First-principles data

| Compound | Symmetry | Case | Method | Remark | Result |
|---|---|---|---|---|---|
| monoclinic ordered Ga0.5Al0.5P0.25As0.75 | Cm, No. 8 | +2% uniaxial deformation along [100] | PBEsol | - | harmonic average of the effective mass of holes over crystal directions 0.173 m0; strain energy per atom 3.293 meV/atom; uniaxial tensile stress (negative in compression) 2.580 GPa |
| rhombohedral ordered Mg0.5Zn0.5Se | R-3m, No. 166 | [11-20]–[0001] shear strain: +1.12% | r2SCAN | doubtful | harmonic average of the effective mass of holes over crystal directions 0.583 m0 |